{"formula": "AgSbF4", "sg": "P4/mmm", "xc": "PBEsol", "remark": "doubtful", "hole mass (harmonic mean over directions) [m_e]": 1.643}